Within the Boltzmann equation for a metal (r2SCAN, scaled by Ziman's formula, with PBEsol's spin-orbit correction), tetragonal NbW4Ge2Si8 (I4/mmm, tetragonal) (spin-orbit: if heavy) is found to have a phonon contribution to the resistivity at 77 K from Ziman's formula with the r2SCAN functional and any spin-orbit coupling (SOC) correction of 2.36 μΩ-cm.